{"formula": "BaAsP2", "sg": "P-1", "xc": "B3PW91", "unit cell volume [Å³]": 208.3, "number of formula units Z": 2}
{"formula": "InSbS3", "sg": "Cmc21", "xc": "HSE06+D3", "unit cell volume (Z = 4) [Å³]": 480.8}
{"formula": "rocksalt ZrN", "sg": "Fm-3m", "xc": "HSE06", "unit cell volume [Å³]": 94.88, "number of formula units Z": 4, "volume per atom [Å³]": 11.86}
{"formula": "TcW7Lu15PbO48", "sg": "P1", "xc": "r2SCANh", "unit cell volume [Å³]": 866.2, "number of atoms in the cell": 72}
{"formula": "ZrO2", "sg": "P42/nmc", "xc": "AM05", "unit cell volume (Z = 2) [Å³]": 67.02}
{"formula": "HgAg2Br4", "sg": "Fmm2", "xc": "PBEsol", "unit cell volume (Z = 4) [Å³]": 860.2}
{"formula": "Zn2CdO3", "sg": "P3m1", "xc": "MACE-MPA-0 (machine-learned potential)", "unit cell volume [Å³]": 165.9, "number of atoms in the cell": 12}
{"formula": "ZnCuS2", "sg": "P3m1", "xc": "r²SCAN", "unit cell volume (Z = 1) [Å³]": 73.64}
{"formula": "Sc5CN4", "sg": "I4/m", "xc": "r2SCAN+rVV10", "unit cell volume [Å³]": 231.6, "number of atoms in the cell": 20}
{"formula": "CdCl2", "sg": "R-3m", "xc": "LDA", "unit cell volume (hexagonal axes) [Å³]": 206.7, "number of formula units Z": 3}
{"formula": "PtY2Se4", "sg": "P21/c", "xc": "r2SCAN+rVV10", "unit cell volume (Z = 4) [Å³]": 684.9}
{"formula": "AuPd", "sg": "Pmma", "xc": "MACE-MPA-0 (machine-learned potential)", "unit cell volume [Å³]": 67.51, "number of formula units Z": 2}
{"formula": "PtV3N", "sg": "Pm-3m", "xc": "vdW-DF3-opt2", "unit cell volume (5 atoms) [Å³]": 59.66}
{"formula": "TiHfBiLiO6", "sg": "F-43m", "xc": "r²SCAN", "unit cell volume [Å³]": 496.2, "number of atoms in the cell": 40}
{"formula": "monoclinic WO3", "sg": "P21/c", "xc": "PBE", "unit cell volume [Å³]": 459.3, "number of atoms in the cell": 32, "volume per atom [Å³]": 14.35}
{"formula": "AgPdCaBa", "sg": "C2", "xc": "vdW-DF", "unit cell volume [Å³]": 244.4, "number of formula units Z": 2, "volume per atom [Å³]": 30.55}